Computed values

At the DFT (r2SCAN) level, Ag2LaZn3 in #191 shows a phonon energy at 50% accumulation of the 77 K electrical resistivity of 8.7 meV.
At the rMS-RPBEl level, I substituting for Se (6-fold site) in Bi3Se4 in R-3m (1 in 16) shows an electronic density of states near the Fermi level (within about 0.4 eV) of 0.415 states/eV per atom.
According to hybrid DFT (HSE06), La3NiO in #221 has a compression modulus of 70 GPa.
According to r²SCAN + SOC, electrons as charge carriers in strontium zirconate in #63 has a S at carrier concentration 1e+18 cm⁻³ and T = 600 K of -584 uV/K, a S at carrier concentration 1e+19 cm⁻³ and T = 600 K of -388 uV/K, a S at carrier concentration 1e+20 cm⁻³ and T = 600 K of -207 uV/K and a S at carrier concentration 1e+21 cm⁻³ and T = 600 K of -96 uV/K.
At the HSE06+BSE level, CsYLuF7 in Amm2 (remark: doubtful) shows a binding energy of the lowest Q = 0 exciton of 3.965 eV, an optical gap (lowest bright exciton) of 5.457 eV and a refractive index at λ = 589 nm from the Bethe–Salpeter equation of 1.572.
At the hybrid DFT (HSE06) level, Cs2KGaH6 in Fm-3m shows a theoretical direct band gap of 3.30 eV and a theoretical E_gap with SO coupling of 2.84 eV.
According to hybrid DFT (HSE06), Pd3Se4V in #215 (in the VNi3Se4 lattice) has a lowest optical phonon frequency at Γ (imaginary shown as negative) of -55.03 1/cm.
At the r²SCAN, with independent particles level, NTa3 in #71 shows an imaginary refractive index k of the film at 248 nm of 2.34 and a n (film, λ = 248 nm) of 2.08.
According to r²SCAN+rVV10, P42/mnm IrO2(110) on Fd-3m Ge(100) (remark: this method failed a lab check: work of separation) has a work of separation W_sep of 2.38 J m-2.
According to r²SCAN+rVV10, Br6KNaNp in #163 has a magnetic moment on the neptunium atom of 2.97 Bohr magnetons.
According to DFT (r2SCAN), a dilute Al dopant in LaRhSn2 in #63 (remark: it replaces Sn) has a solution energy referenced to the solute chemical potential at saturation of 0.70 eV and a volume change ΔV of -7.6 Å³ per solute atom.
At the DFT (r2SCAN) level, Ba4IrSr5 in #139 shows a 5p-projected electron count per Ba site in the occupied bands of 6.0, a Ba 5p-band center vs. E_F (occupied states) of -14.79 eV, a 5d-projected electron count per Ir site in the occupied bands of 9.0 and an Ir 5d-band center vs. E_F (occupied states) of -1.70 eV.